Simulation summary

- Sr2Ni5Cu5 (Pmmm): DFT-r2SCAN shear modulus 53.2 GPa, Young's modulus 138 GPa, Poisson ratio 0.30, density 7.41 g/cm³, hydrostatic bulk modulus 112 GPa, universal anisotropy index 0.15
- tetragonal barium nickel fluoride Ba2NiF6(0 0 1) slab (No. 139), outermost layer a half layer of Ba, subsurface F, from the bulk band edges: r²SCAN+U surface electron affinity 0.84 eV